DFT results

compound; space group; theory; result
CdHfC3N6; P-6c2, No. 188; r2SCAN; "volume of the unit cell 326.0 Å³; number of formula units Z 2"
CsBrF2; Pnnm, No. 58; r2SCAN; cell volume (8 atoms) 222.3 Å³
Zr2ZnN; R3m, No. 160; PET-OMat-S (machine-learned potential); "conventional cell volume (hexagonal axes) 197.7 Å³; number of atoms in the cell 12"
rocksalt rubidium fluoride; Fm-3m, No. 225; AM05; unit-cell volume (Z = 4) 178.5 Å³
Pb3S2Te; P-3m1, No. 164; r2SCAN; "cell volume (Z = 1) 175.1 Å³; volume per atom 29.18 Å³"
HfAu2Zn; Fm-3m; rVV10; "unit cell volume (16 atoms) 293.8 Å³; volume per atom 18.36 Å³"
Mn7Nb4Zr2; R-3m, No. 166; r2SCAN; unit cell volume (hexagonal axes, 39 atoms) 628.7 Å³
VSi2C3; Cmc21; PET-OMat-S (machine-learned potential); unit-cell volume (24 atoms) 262.3 Å³
CsLuS2; R-3m; HSE06; "unit cell volume (hexagonal axes) 336.1 Å³; number of formula units Z 3"
Sn4B2TeSe; P-6m2, No. 187; LDA; "volume of the unit cell 159.1 Å³; number of atoms in the cell 8"
Zn2SeTe; R3m; Stillinger-Weber (force field); "unit cell volume (hexagonal axes) 1228 Å³; number of atoms in the cell 48"
Al3GaB2As4P2; Cm, No. 8; PET-OMat-S (machine-learned potential); unit cell volume (24 atoms) 458.8 Å³